When LiGaW2O8 (P2/c) is calculated with r²SCAN, the lithium electric field gradient (V_zz) is -0.019 ×10²¹ V/m², the η of the EFG at Li is 0.38, the unsigned quadrupole coupling constant (QCC) of Li is 0.018 MHz, the highest NQR transition frequency for Li is 0.009 MHz, the gallium electric field gradient (V_zz) is -2.22 ×10²¹ V/m² and the η of the EFG at Ga is 0.80.
When BaPa2O6 (P-3m1, No. 164) is calculated with r²SCAN, the barium electric field gradient (V_zz) is -3.72 ×10²¹ V/m², the η of the EFG at Ba is 0.00, the unsigned quadrupole coupling constant (QCC) of Ba is 21.2 MHz, the highest NQR transition frequency for Ba is 10.6 MHz, the protactinium electric field gradient (V_zz) is -15.8 ×10²¹ V/m² and the η of the EFG at Pa is 0.00.
We ran r²SCAN on Hf3PtAl3Si2 (P-62m) and found that its hafnium electric field gradient (V_zz) is -3.82 ×10²¹ V/m², its η of the EFG at Hf is 0.35, its unsigned quadrupole coupling constant (QCC) of Hf is 311 MHz, its highest NQR transition frequency for Hf is 65.8 MHz, its aluminum electric field gradient (V_zz) is -1.44 ×10²¹ V/m² and its η of the EFG at Al is 0.25.
We ran r²SCAN on V2Ru5P (Pbam, No. 55) and found that its vanadium electric field gradient (V_zz) is -2.64 ×10²¹ V/m², its η of the EFG at V is 0.69, its unsigned quadrupole coupling constant (QCC) of V is 3.32 MHz, its highest NQR transition frequency for V is 0.675 MHz, its phosphorus electric field gradient (V_zz) is 3.62 ×10²¹ V/m² and its η of the EFG at P is 0.08.
When SrSe3 (P21, No. 4) is calculated with r²SCAN+rVV10, the strontium electric field gradient (V_zz) is 4.16 ×10²¹ V/m², the η of the EFG at Sr is 0.38, the unsigned quadrupole coupling constant (QCC) of Sr is 30.6 MHz and the highest NQR transition frequency for Sr is 5.05 MHz.
When La6P2NTe3 (C2/m, No. 12) is calculated with r²SCAN+rVV10, the phosphorus electric field gradient (V_zz) is 0.49 ×10²¹ V/m², the η of the EFG at P is 0.05, the nitrogen electric field gradient (V_zz) is 0.57 ×10²¹ V/m², the η of the EFG at N is 0.28, the unsigned quadrupole coupling constant (QCC) of N is 0.283 MHz and the highest NQR transition frequency for N is 0.232 MHz.
When CsYInTe3 (P21/m, No. 11) is calculated with r²SCAN+rVV10, the indium electric field gradient (V_zz) is 0.64 ×10²¹ V/m², the η of the EFG at In is 0.88, the unsigned quadrupole coupling constant (QCC) of In is 12.0 MHz and the highest NQR transition frequency for In is 1.86 MHz.
We ran r²SCAN on LaSeF (P-6m2, No. 187) and found that its fluorine electric field gradient (V_zz) is -4.98 ×10²¹ V/m² and its η of the EFG at F is 0.00.
We ran r²SCAN on Sc3As2Te (I4/mmm, No. 139) and found that its arsenic electric field gradient (V_zz) is -2.80 ×10²¹ V/m², its η of the EFG at As is 0.00, its unsigned quadrupole coupling constant (QCC) of As is 21.1 MHz, its highest NQR transition frequency for As is 10.5 MHz, its tellurium electric field gradient (V_zz) is 2.25 ×10²¹ V/m² and its η of the EFG at Te is 0.00.
We ran r²SCAN+U on LiTl3Cr2Cl9 (P-3m1, No. 164) and found that its lithium electric field gradient (V_zz) is -0.056 ×10²¹ V/m², its η of the EFG at Li is 0.05, its unsigned quadrupole coupling constant (QCC) of Li is 0.055 MHz, its highest NQR transition frequency for Li is 0.027 MHz, its chromium electric field gradient (V_zz) is -5.37 ×10²¹ V/m² and its η of the EFG at Cr is 0.02.
We ran r²SCAN on Zr2Fe2Al (Cmmm, No. 65) and found that its aluminum electric field gradient (V_zz) is -2.49 ×10²¹ V/m², its η of the EFG at Al is 0.01, its unsigned quadrupole coupling constant (QCC) of Al is 8.81 MHz and its highest NQR transition frequency for Al is 2.64 MHz.
We ran r²SCAN on La2Rh2GeSi (P4mm, No. 99) and found that its rhodium electric field gradient (V_zz) is -5.15 ×10²¹ V/m², its η of the EFG at Rh is 0.16, its germanium electric field gradient (V_zz) is -0.93 ×10²¹ V/m², its η of the EFG at Ge is 0.00, its unsigned quadrupole coupling constant (QCC) of Ge is 4.39 MHz and its highest NQR transition frequency for Ge is 0.732 MHz.
We ran r²SCAN on Y4In3 (R-3) and found that its indium electric field gradient (V_zz) is 6.11 ×10²¹ V/m², its η of the EFG at In is 0.65, its unsigned quadrupole coupling constant (QCC) of In is 114 MHz and its highest NQR transition frequency for In is 18.3 MHz.
When Sn2IF3 (Cmcm, No. 63) is calculated with r²SCAN, the tin electric field gradient (V_zz) is -14.8 ×10²¹ V/m², the η of the EFG at Sn is 0.25, the iodine electric field gradient (V_zz) is -2.87 ×10²¹ V/m², the η of the EFG at I is 0.92, the unsigned quadrupole coupling constant (QCC) of I is 47.8 MHz and the highest NQR transition frequency for I is 12.8 MHz.
When NbNi2Ru (P4/mmm, No. 123) is calculated with r²SCAN, the niobium electric field gradient (V_zz) is 0.36 ×10²¹ V/m², the η of the EFG at Nb is 0.00, the unsigned quadrupole coupling constant (QCC) of Nb is 2.75 MHz, the highest NQR transition frequency for Nb is 0.459 MHz, the nickel electric field gradient (V_zz) is 2.43 ×10²¹ V/m² and the η of the EFG at Ni is 0.13.
When Tl3GdI6 (C2, No. 5) is calculated with r²SCAN+rVV10, the gadolinium electric field gradient (V_zz) is 0.87 ×10²¹ V/m², the η of the EFG at Gd is 0.43, the unsigned quadrupole coupling constant (QCC) of Gd is 26.8 MHz and the highest NQR transition frequency for Gd is 13.8 MHz.